Within r²SCAN, UCm₆O₁₂ (space group R-3) is found to have an E(VB) − E(VB−1) in the spin channel of the valence-band maximum of 0.00 eV.
C₃₂H₂₈MnO₁₀ (space group P-1) was studied in r2SCAN+rVV10, where its E(VB) − E(VB−1) in the spin channel of the valence-band maximum equals 0.32 eV.